Simulation summary

HSE06 run on NiIr2La2 (space group Immm, orthorhombic), (100) facet, 6.4 Å thick film finished: calculated band gap = 0.0 eV
GGA-PBEsol run on Hf2Na2O5 (space group C2/m, monoclinic) finished: lowest optical phonon at the zone centre (negative if imaginary) = 40.86 cm⁻¹, mean electronic relative permittivity = 3.075, long-wavelength refractive index (mean over directions) = 1.753
MACE-MPA-0 (machine-learned potential) run on PbNi3 (space group P6_3/mmc, hexagonal) finished: elastic constant C44 = 54.73 GPa, Poisson's ratio (Hill average) = 0.330, longitudinal speed of sound in a polycrystal = 3.903 km/s, transverse speed of sound in a polycrystal = 1.964 km/s, elastic Debye temperature = 272.6 K
r²SCAN with HSE06 band edges run on tetragonal WBaO4, point defect Sm(Ba) (remark: further charges may be stable) finished: unpaired electrons outside 4f shells (charge +1) = 0.00, unpaired electrons outside 4f shells (charge 0) = 1
HSE06 run on Ag4Au3 (space group Immm, orthorhombic) finished: formation energy = -0.1 eV/atom
r²SCAN run on CdSiAsP (space group Cc) (remark: signs depend on the cell's orientation) finished: piezoelectric strain coefficient (d31) = 0.8 pC/N, piezoelectric strain coefficient (d32) = -0.7 pC/N, piezoelectric strain coefficient (d33) = 0.0 pC/N, piezoelectric strain coefficient (d35) = 0.0 pC/N
r²SCAN+rVV10 shifted to the HSE06 gap run on C13H9BF2N2S (space group Cc, monoclinic) finished: calculated onset above band gap = 0.00 eV, onset of direct absorption at 10 per μm = 2.34 eV, direct absorption at 589 nm = 0.00 per μm, efficiency of an ideal solar cell 0.5 μm thick by direct absorption = 16.2 %
r²SCAN run on RuK2Te3O12 (space group R-3m, rhombohedral) finished: formation energy = -1.3 eV/atom
r²SCAN shifted to the HSE06 gap + spin-orbit coupling run on Bi2Ag3KRb2 (space group R-3m, rhombohedral) finished: refractive index at 589 nm (across c) = 4.20, refractive index at 589 nm (along c) = 4.90
r²SCAN run on Cu4SrBa (space group Immm, orthorhombic) finished: states at the Fermi level per eV per atom of its element (Ba 5d) = 0.60, states at the Fermi level per eV per atom of its element (Sr 4d) = 0.35, states at the Fermi level per eV per atom of its element (Cu 3d) = 0.055
r²SCAN run on SnPdAu2 (space group F-43m, cubic) finished: electrons per atom (filled shells, Sn 5p) = 2.8, band centre from the Fermi level (filled shells, Sn 5p) = -4.03 eV
HSE06 run on V2CsCl6 (space group C2/m, monoclinic) finished: calculated band gap = 1.0 eV
r²SCAN+U run on Ti8Fe2O19 (space group Amm2, orthorhombic) finished: bulk modulus = 178 GPa
r²SCAN run on Al3CoMg3Ge2 (space group P-62m, hexagonal) finished: unscreened plasma energy of free electrons = 4.75 eV, least unscreened plasma energy over polarisations = 2.86 eV, lowest plasmon = 16.05 eV, sunlight absorbed by an opaque piece = 41 %, daylight through a 10 nm film = 12 %, width of hyperbolic range = 0.34 eV
PBEsol+DMFT run on RhCoZr4 (space group P4/mmm, tetragonal), (1,1) superlattice finished: largest lasting moment of a d shell in the paramagnet = 0.620 μB, largest instantaneous moment of a d shell = 1.542 μB, mass enhancement of the quasiparticles = 1.408
r²SCAN run on HfCa7N6 (space group Ibam, orthorhombic) finished: electrons per atom (filled shells, Hf 5d) = 2.4, band centre from the valence band top (filled shells, Hf 5d) = -1.98 eV, electrons per atom (filled shells, N 2p) = 4.7, band centre from the valence band top (filled shells, N 2p) = -1.05 eV
r²SCAN run on In5PdIr4 (space group P4/mmm, tetragonal) finished: reflectance (450 nm) = 43 %, reflectance (550 nm) = 46 %, reflectance (633 nm) = 51 %, reflectance (650 nm) = 52 %
r²SCAN+rVV10 run on NdYb3S6 (space group P21/m), at 600 K finished: median speed (heat carriers along the worst direction) = 1.4 km/s, median lifetime (heat carriers along the worst direction) = 11 ps
r²SCAN+rVV10 run on In4Cu3Ba8N5 (space group Immm, orthorhombic) finished: states at the Fermi level = 0.24 per eV per atom
GGA-PBEsol run on BaGe5 (space group P6/mmm) finished: lowest optical phonon at the zone centre (negative if imaginary) = 49.66 cm⁻¹
GLLB-SC run on Tl2HSBr (space group P2_1/m, monoclinic) finished: calculated band gap = 3.3 eV
r²SCAN run on Zr12Ge2N4PoTe (space group Pmm2, orthorhombic) finished: density = 7.62 g/cm³, energy above competing phases = 43 meV/atom, cohesive energy = 6.18 eV/atom, states at Fermi level = 0.33 per eV per atom
HSE06 + spin-orbit coupling run on Hg4MgSe5 (space group I-4m2, tetragonal) finished: undoped conductivity over relaxation time (a, 300 K) = 0.0027 ×10¹⁸ per Ω m s, undoped conductivity over relaxation time (a, 600 K) = 0.16 ×10¹⁸ per Ω m s, undoped conductivity over relaxation time (a, 900 K) = 0.72 ×10¹⁸ per Ω m s, undoped conductivity over relaxation time (c, 300 K) = 0.0020 ×10¹⁸ per Ω m s, undoped conductivity over relaxation time (c, 600 K) = 0.12 ×10¹⁸ per Ω m s, undoped conductivity over relaxation time (c, 900 K) = 0.54 ×10¹⁸ per Ω m s
r²SCAN+rVV10 run on CsHTe (space group Amm2, orthorhombic) finished: electron density of states mass = 3.4 m_e, effective density of conduction states at 300 K = 1.6e+20 per cm³, distance to the next conduction band = 2.36 eV, hole mass = 1.6 m_e, hole density of states mass = 3.3 m_e, effective density of valence states at 300 K = 1.5e+20 per cm³